Simulation summary

(001)-oriented CaHf₂MgO₆ surface in P4₂/nmc | r2SCAN | γ_surf: 1.65 J/m^2
(310)-oriented Mg₁₇Zn₁₂ surface in I-43m | r2SCAN | γ_surf: 0.86 J/m^2
(110)-oriented Al₂NiTi surface in P4/mmm, film thickness 6.0 Å | MS1 (remark: doubtful: it includes the strain energy of another functional's geometry) | γ_surf: 1.92 J/m^2
(100)-oriented Ge₃Ni₂O₈ surface in C2/m | r²SCAN+U | γ_surf: 0.69 J/m^2
(11-20)-oriented LaScSe₂ surface in R-3m, film thickness 4.0 Å | HSE06 (remark: doubtful: it includes the strain energy of another functional's geometry) | γ_surf: 0.80 J/m^2
(110)-oriented Ag₃BaSb₂ surface in C2/m, film thickness 4.4 Å | HISS (remark: doubtful: it includes the strain energy of another functional's geometry) | γ_surf: 0.55 J/m^2
NaCu4Cd2ZnGa4 in P4/mbm, (310) surface | r2SCAN | γ_surf: 0.87 J/m^2
(10-11)-oriented O₆ScTeTl surface in P321 | r2SCAN (remark: may be polar) | γ_surf: 1.14 J/m^2
(30-1)-oriented Cu₂S₂Se₂SiZn surface in C2 | r2SCAN | γ_surf: 0.51 J/m^2
CaSi2B2O8 in Pnma, (100) surface | r2SCAN | γ_surf: 0.75 J/m^2
(010)-oriented ordered Mg₀.₂Zn₀.₈O surface in Immm, film thickness 4.3 Å | PBEsol | γ_surf: 0.80 J/m^2
(100)-oriented Fe₂NiPt surface in I4/mmm, film thickness 7.3 Å | LDA (remark: doubtful: it includes the strain energy of another functional's geometry) | γ_surf: 2.88 J/m^2